Calculated properties

DD-RSH-CAM gives a N-site vacancy (VN) in monoclinic ordered In$_{0.75}$Ga$_{0.25}$N (space group Cm) (2a site at (0.43, 0, 0.1)) (remark: further charges may be stable) a charge-state transition level (+1/0) referenced to the VBM of 0.98 eV and a donor ionization energy (+1/0) of 0.00 eV. r2SCAN gives rhombohedral CoSi$_{64}$ (space group R$\bar{3}$m) a Co-site V$_{zz}$ of 21.0 ×10²¹ V/m², a (V$_{xx}$ − V$_{yy}$)/V$_{zz}$ at the Co site of 0.00, an absolute value of the nuclear quadrupole coupling constant of cobalt of 214 MHz and a highest ν$_{NQR}$(Co) of 45.8 MHz. r2SCAN predicts that Rb2MgHg3F12 (space group R-3m) has an average spin moment m$_{s}$ per Hg site including the moments it induces of 0.46 μ_B. r2SCAN+rVV10 gives rhombohedral Y$_{4}$C$_{2}$Se (space group R$\bar{3}$m) an ε$_{2}$^inter(0.5 eV) of 27, an ε$_{2}$^inter(0.75 eV) of 13, an ε$_{2}$^inter(1 eV) of 5.3, an ε$_{2}$^inter(1.25 eV) of 3.1, an ε$_{2}$^inter(1.5 eV) of 3.7 and an ε$_{2}$^inter(2 eV) of 7.4. HSE06+SOC predicts that Bi3AsSe3 (space group P21/m) has a thermopower S at 300 K (undoped, direction of third-highest electrical conductivity) of -72 μV/K, a thermopower S at 600 K (undoped, direction of third-highest electrical conductivity) of 100 μV/K and a thermopower S at 900 K (undoped, direction of third-highest electrical conductivity) of 104 μV/K. r2SCAN+rVV10 predicts that the (10$\bar{1}$) surface of monoclinic Zn$_{5}$In$_{2}$Te$_{8}$ (space group C2) has a surface energy γ of 0.48 J m-2. r2SCAN gives Co3Sn2 (space group R-3m) a first-neighbor distance r(Co–Co) of 2.57 angstrom and a NN Co–Sn separation of 2.65 angstrom. PBE0+SOC predicts that CdRbSbBr3Cl3 (space group P1, #1) has a computed bandgap energy of 4.40 eV. r2SCAN+U predicts that monoclinic KCuVOF$_{5}$ (space group Cc) (remark: the magnetic order is undecided) has a max. atomic moment of 0.76 μ_B, a saturation magnetization of 0.00 T and an E(lowest non-FM order) − E(FM) of -8 meV per magnetic atom. r2SCAN+rVV10 gives cubic AgV$_{4}$Te$_{8}$ (space group F$\bar{4}$3m) a NN V–Te separation of 2.67 angstrom and a NN Ag–Te separation of 2.68 angstrom. r2SCAN+U predicts that MgFeCrO4 (space group P4122) has an incompressibility of 192 GPa. r2SCAN gives triclinic La$_{13}$Gd$_{3}$O$_{24}$ (space group P1) an elastic stiffness C11 of 189 GPa, an elastic stiffness C12 of 88.7 GPa, an elastic stiffness C13 of 88.5 GPa, an elastic stiffness C22 of 184 GPa, an elastic stiffness C23 of 94.5 GPa and an elastic stiffness C33 of 187 GPa. r2SCAN+SOC gives electron transport in monoclinic InNb$_{3}$O$_{9}$ (space group P2$_{1}$) a (PF/τ)_max (300 K) of 4.8 ×10¹⁰ W/(m K² s), a (PF/τ)_max (600 K) of 12 ×10¹⁰ W/(m K² s) and a (PF/τ)_max (900 K) of 17 ×10¹⁰ W/(m K² s). r2SCAN+rVV10 with HSE06 band edges predicts that F at the S position (FS) in hexagonal GaS (growth conditions most conducive to defect formation) has a formation energy E$_{f}$ of the defect with charge +1 for a Fermi level at the top of the valence band of 0.55 eV, a formation energy E$_{f}$ of the defect with charge 0 for a Fermi level at the top of the valence band of 1.76 eV and a formation energy E$_{f}$ of the defect with charge -1 for a Fermi level at the top of the valence band of 3.13 eV. SevenNet-0 (machine-learned potential) predicts that PdNiGeSi (space group Pmc21) (remark: doubtful: it relaxed to a cell whose proportions differ from the given one's by over 8%) has a ΔE$_{f}$ of -0.45 eV/atom. r2SCAN+U predicts that a neutral O-site vacancy (v$_{\mathrm{O}}$) in monoclinic CaV$_{2}$O$_{4}$ (space group P2$_{1}$/c) (4e site (0.25, 0.57, 0.08), under O-rich conditions) has a ΔE$_{f}$ of 5.94 eV. PBEsol predicts that rhombohedral ordered MgS$_{0.2}$Se$_{0.2}$Te$_{0.6}$ (space group R3m) (remark: without LO-TO splitting) has a top zone-centre optical mode of 364 cm-1. HISS predicts that the (010) surface of MgCdSSe (space group Pmc21) (21.5 Å film) has a CBM depth below vacuum of 3.95 eV. r2SCAN predicts that hexagonal BiTa$_{7}$O$_{19}$ (space group P6$_{3}$22) has an electron density-of-states effective mass of 6.3 mₑ, a N$_{c}$ at 300 K of 3.9e+20 per cm³, an energy separation between the two lowest conduction bands of 0.00 eV, a valence-band hole effective mass of 2.6 mₑ, a hole density-of-states effective mass of 5.4 mₑ and an effective DOS N$_{v}$ (T = 300 K) of 3.2e+20 per cm³. r2SCAN+U gives rhombohedral Sr$_{9}$Ni$_{7}$O$_{21}$ (space group R$\bar{3}$c) an average phonon frequency of the Sr atoms of 141 cm-1, an average phonon frequency of the Ni atoms of 310 cm-1 and an average phonon frequency of the O atoms of 415 cm-1. HSE06 predicts that Cr on Al's site in Ba3Al4O9 (space group P-1) (site 2i at 0.26 0.72 0.43) has a charge-state transition level (-1/-2) referenced to the VBM of 5.28 eV and a charge-state transition level (-1/-2) under the CBM of 0.14 eV. r2SCAN+U gives SmMn$_{2}$O$_{5}$ mullite a μ$_{net}$ without 4f moments of 0.00 μB per formula unit. r2SCAN with HSE06 band edges gives H at an interstitial site (H$_{\mathrm{i}}$) in monoclinic PbTi$_{2}$O$_{6}$ (space group C2/m) a donor ionization energy (+1/0) of 0.01 eV. r2SCAN predicts that the (100) surface of monoclinic Sr$_{3}$BiMnFeSb$_{2}$O$_{12}$ (space group Cc) has a surface energy γ of 1.10 J m-2.